DFT results

K2PoO3 (P31m) by HSE => mean atomic volume 19.8 Å3/atom